GGA-PBE predicts that Al₂TiLaO₆ (space group #164) has a conventional cell volume (10 atoms) of 118.6 Å³.